Formula; Space group; Theory; Result
TeO2; P212121; DFT-r2SCAN; unit cell volume (Z = 4) 190.1 Å³
Pt₃Fe₅; I4/mmm, No. 139; DFT-r2SCAN; unit cell volume (Z = 2) 217.1 Å³
scandium monotelluride; P6₃/mmc, No. 194; DFT-r2SCAN; "unit cell volume 203.2 Å³; number of formula units Z 4; volume per atom 25.40 Å³"
NiNb₂; Fmmm, No. 69; DFT-HSE06; "unit cell volume 182.7 Å³; number of formula units Z 4"
copper(II) sulfide; P6₃mc, No. 186; DFT-HSE06; "unit cell volume 279.3 Å³; number of atoms in the cell 16"
GaKTe₂; I4̄2d, No. 122; r²SCAN+SOC; "unit cell volume 583.3 Å³; number of formula units Z 4"
WSiC₂; Pmc2₁, No. 26; DFT-r2SCAN; "unit cell volume 88.86 Å³; number of atoms in the cell 8; volume per atom 11.11 Å³"
AlBSb₂; R3m, No. 160; DFT-PBEsol; "unit cell volume (hexagonal axes) 560.8 Å³; number of atoms in the cell 24; volume per atom 23.37 Å³"
GaBa₂Sb₂; Cmc2₁, No. 36; PET-MAD-S 1.6 (machine-learned potential); "unit cell volume 754.0 Å³; number of atoms in the cell 20"
Sn₄Ir₄Ca₃; I4̄3m, No. 217; DFT-r2SCAN; "unit cell volume 512.9 Å³; number of formula units Z 2"
aluminum arsenate; Cmmm, No. 65; MACE-MPA-0 (machine-learned potential); unit cell volume (Z = 2) 112.1 Å³
Pt₈Ir; I4/mmm, No. 139; PET-OMat-S (machine-learned potential); "unit cell volume 279.1 Å³; number of formula units Z 2; volume per atom 15.50 Å³"
α-cesium antimony chloride; P3̄m1, No. 164; DFT-HSE06; "unit cell volume 492.9 Å³; number of atoms in the cell 14"
PbSi₂CGe₂; P3m1, No. 156; mBEEF; "unit cell volume 120.9 Å³; number of formula units Z 1"
TiZn₄O₅; Cmc2₁, No. 36; r²SCAN+U; "unit cell volume (Z = 16) 1846 Å³; volume per atom 11.54 Å³"
Mg2Ta2O7; Fd-3m; SevenNet-l3i5 (machine-learned potential); unit cell volume (Z = 8) 1085 Å³